Calculated properties

r²SCAN gives UCuAs₂ in #129 a mass density of 9.76 g/cm3, an E_compound − E_competing phases of -43 meV/atom, an E_coh per atom of 4.48 eV/atom and a density of states at the Fermi level of 0.42 per eV per atom. Experiment gives it a density of 10.04 g/cm³ (tetragonal).

r²SCAN gives LaFe₅O₁₂ in #162 a mass density of 5.37 g/cm3 and an E_compound − E_competing phases of 14 meV/atom.

r²SCAN+U gives Fe15MoO24 in P1 a mass density of 5.04 g/cm3 and an E_compound − E_competing phases of 55 meV/atom.

r²SCAN predicts that lead zinc tungstate in #146 has a mass density of 9.69 g/cm3, an E_compound − E_competing phases of 42 meV/atom and an E_coh per atom of 5.00 eV/atom.